Computed values

1. Ba2Mg4In3Ga (P-4m2): r2SCAN reflectance (450 nm) 51 %, reflectance (550 nm) 47 %, reflectance (633 nm) 51 %, reflectance (650 nm) 51 %
2. La2Ir2Ga (Immm): r2SCAN reflectance (450 nm) 48 %, reflectance (550 nm) 44 %, reflectance (633 nm) 47 %, reflectance (650 nm) 48 %